Simulation summary

Task: estimate the DFT (PBE) result for hexagonal Fe7Ge4 in P-6m2, #187.
Answer: unit cell volume 142.2 Å³ and number of formula units Z 1

Task: estimate the DFT (r2SCAN) result for MgPt5As in P4/mmm.
Answer: unit cell volume 111.0 Å³, number of atoms in the cell 7 and volume per atom 15.85 Å³

Task: estimate the hybrid DFT (HSE06) result for rhombohedral Ba4Lu2O11Ti2 in R-3m, #166.
Answer: unit cell volume (hexagonal axes) 929.7 Å³ and number of formula units Z 3

Q: What does PET-OMat-S (machine-learned potential) give for rhombohedral B6GaIn2 in R-3m, #166?
A: The unit cell volume (hexagonal axes, Z = 3) is 305.4 Å³ and the volume per atom is 11.31 Å³.